## Ba<sub>3</sub>CaS<sub>4</sub> [#65], at 300 K
r2SCAN+rVV10 results
lattice thermal conductivity: 3.9 W/(m K)
isotopically pure lattice thermal conductivity: 3.9 W/(m K)
lattice thermal conductivity in 100 nm grains: 2.2 W/(m K)
lattice thermal diffusivity: 3.0 mm²/s
isochoric heat capacity: 1.31 MJ/(m³ K)
heat capacity weighted anharmonic linewidth percent of frequency: 3.2

## rhombohedral neodymium oxyfluoride
r²SCAN results
vibrational free energy (50 K): 51 meV/atom
vibrational free energy (100 K): 49 meV/atom
vibrational free energy (200 K): 38 meV/atom
vibrational free energy (298 K): 18 meV/atom
vibrational free energy (600 K): -83 meV/atom
vibrational free energy (1000 K): -274 meV/atom